FeF2 (P42/mnm) | r²SCAN | unit cell volume (6 atoms) 71.92 Å³
GaAlBiSb (#9) | PET-OMat-S (machine-learned potential) | cell volume V (Z = 4) 509.3 Å³
PtCu6 (R-3m) | PET-OMat-S (machine-learned potential) | volume of the conventional unit cell (hexagonal axes, Z = 3) 263.9 Å³
Ho8Cr7MoO32 (#23) | r²SCAN+U | unit cell volume 1260 Å³ | number of formula units Z 2
TiRh (Cmcm) | HSE06 | unit cell volume (Z = 8) 233.5 Å³
LaPd5Al4 (P4/mmm) | HSE06 | cell volume V (Z = 1) 159.3 Å³
BaCu2Ga2 (P4/nmm) | HSE12 | unit-cell volume (10 atoms) 217.5 Å³
BaYCu2Pb2 (#164) | PET-MAD-S 1.6 (machine-learned potential) | volume of the unit cell (6 atoms) 158.1 Å³ | volume per atom 26.35 Å³
WTa4Nb2 (#8) | PET-MAD-S 1.6 (machine-learned potential) | volume of the conventional unit cell (Z = 2) 249.2 Å³
ordered Hf0.375Ti0.625N (#47) | PBE | unit cell volume 168.1 Å³ | number of atoms in the cell 16
MnPd5 (#189) | r²SCAN+rVV10 (remark: not the ground state) | unit cell volume (Z = 1) 88.51 Å³
Ni7Ge (P-6m2) | HISS (remark: doubtful: the cell isn't fully relaxed) | conventional cell volume 97.08 Å³ | number of formula units Z 1 | volume per atom 12.14 Å³
HfS (#194) | r²SCAN | unit-cell volume 67.81 Å³ | number of formula units Z 2
α-CoV2O6 (C2/m) | r²SCAN+U | cell volume V (18 atoms) 201.1 Å³
W2MoS9 (#65) | WC | unit cell volume (Z = 2) 654.3 Å³ | volume per atom 27.26 Å³
YAgS2 (#109) | r²SCANh | unit-cell volume 351.8 Å³ | number of formula units Z 4 | volume per atom 21.99 Å³
Sc5PdGe4 (#123) | HSE06 | volume of the conventional unit cell 186.5 Å³ | number of atoms in the cell 10 | volume per atom 18.65 Å³
CaLaGa (#194) | r²SCAN | unit cell volume 172.9 Å³ | number of atoms in the cell 6
SrCuSeF (#129) | r²SCANh | unit cell volume (8 atoms) 145.0 Å³ | volume per atom 18.13 Å³
Sc2SbAs (P63/mmc) | r²SCAN | unit cell volume (8 atoms) 184.2 Å³
Ba3ZrSn2O9 (#123) | PBE | volume of the unit cell 226.9 Å³ | number of formula units Z 1
wurtzite ZnTe | r²SCAN | unit-cell volume 114.3 Å³ | number of formula units Z 2 | volume per atom 28.58 Å³
Hf2B3Cl (P-3m1) | r²SCAN | unit cell volume (12 atoms) 151.9 Å³ | volume per atom 12.66 Å³
Ru3Ag2Cu2 (#2) | SevenNet-l3i5 (machine-learned potential) | unit-cell volume (7 atoms) 104.0 Å³ | volume per atom 14.86 Å³
Y6FeSb2 (#189) | r²SCAN+rVV10 | conventional cell volume 244.6 Å³ | number of atoms in the cell 9
AuCNS (#58) | HSE06 | volume of the conventional unit cell (16 atoms) 350.4 Å³
zinc-blende InSb | r²SCAN | cell volume (Z = 4) 281.6 Å³
MgPd2Zn2 (#127) | r²SCAN | volume of the unit cell 152.4 Å³ | number of formula units Z 2
BIn3Sb2As2 (#38) | PET-OMAD-S (machine-learned potential) | unit cell volume 428.9 Å³ | number of atoms in the cell 16 | volume per atom 26.81 Å³
claudetite (As2O3) | PBE | cell volume (Z = 4) 381.6 Å³ | volume per atom 19.08 Å³
PbTi3O7 (#5) | r²SCAN | unit cell volume (22 atoms) 258.3 Å³ | volume per atom 11.74 Å³
D022 VAl3 (#139) | PBEsol | volume of the conventional unit cell 115.4 Å³ | number of atoms in the cell 8